DFT results

Task: estimate the r²SCAN+rVV10 shifted to the HSE06 gap result for C<sub>16</sub>H<sub>16</sub>CuN<sub>2</sub>S<sub>4</sub> [#14].
Answer: calculated optical absorption onset relative to E<sub>g</sub> 1.18 eV, photon energy hν at the 10 per micron onset of direct absorption 3.39 eV, absorption coefficient at 589 nm from direct transitions 0.00 per μm and ideal PCE at 0.5 μm absorber thickness (direct transitions only) 2.1 %

Q: What does r²SCAN+U shifted to the HSE06 gap give for Ni<sub>2</sub>Mn<sub>3</sub>NbP<sub>6</sub>O<sub>24</sub> [#1]?
A: The calculated optical absorption onset relative to E<sub>g</sub> is 0.16 eV, the photon energy hν at the 10 per micron onset of direct absorption is 3.22 eV, the absorption coefficient at 589 nm from direct transitions is 0.00 per μm and the ideal PCE at 0.5 μm absorber thickness (direct transitions only) is 6.5 %.

Task: estimate the r²SCAN+rVV10 shifted to the HSE06 gap result for MoFeTe<sub>2</sub> [#156].
Answer: calculated optical absorption onset relative to E<sub>g</sub> 0.55 eV, photon energy hν at the 10 per micron onset of direct absorption 1.11 eV, absorption coefficient at 589 nm from direct transitions 34 per μm and ideal PCE at 0.5 μm absorber thickness (direct transitions only) 0.3 %

Task: estimate the r²SCAN shifted to the HSE06 gap result for InScMnS<sub>3</sub> [#63].
Answer: calculated optical absorption onset relative to E<sub>g</sub> 0.59 eV, photon energy hν at the 10 per micron onset of direct absorption 2.62 eV, absorption coefficient at 589 nm from direct transitions 0.076 per μm and ideal PCE at 0.5 μm absorber thickness (direct transitions only) 12.7 %